First-principles data

| compound | space group | theory | result |
|---|---|---|---|
| monoclinic RbTlMgCl4 | P2_1/m, No. 11 | r²SCAN+rVV10 | conventional cell volume (14 atoms) 413.1 Å³ |
| trigonal Pb3SeTe2 | P-3m1, No. 164 | DFT-PBEsol | conventional cell volume 190.0 Å³; number of atoms in the cell 6 |
| triclinic CaAs3 | P-1, No. 2 | DFT-r2SCAN | conventional cell volume (8 atoms) 187.4 Å³ |
| hexagonal InGaSe2 | P6_3mc, No. 186 | PBE+D3(BJ) | conventional cell volume 215.3 Å³; number of atoms in the cell 8 |
| USnS3 | Pnma | r²SCAN+rVV10 | conventional cell volume 544.8 Å³; number of formula units Z 4 |
| In2SbSe | P4/mmm | HISS | conventional cell volume 104.2 Å³; number of atoms in the cell 4; volume per atom 26.05 Å³ |
| rhombohedral AlCu | R-3m, No. 166 | DFT-r2SCAN | conventional cell volume (hexagonal axes, 6 atoms) 79.92 Å³ |
| Rb2CrCl4 | I4/mmm | DFT-r2SCAN | conventional cell volume (14 atoms) 403.9 Å³; volume per atom 28.85 Å³ |
| tetragonal Sc3Ir2Cu | P4/mmm, No. 123 | PET-OMAD-S (machine-learned potential) | conventional cell volume 98.24 Å³; number of atoms in the cell 6 |
| tetragonal La3CoC3 | P4/mmm, No. 123 | DFT-PBEsol | conventional cell volume 130.5 Å³; number of formula units Z 1 |
| Hf3Zr3GeSi2 | P-62m | DFT-r2SCAN | conventional cell volume 176.1 Å³; number of formula units Z 1 |
| rhombohedral CoAuCl3 | R-3c, No. 167 | DFT-r2SCAN | conventional cell volume (hexagonal axes, 30 atoms) 608.4 Å³ |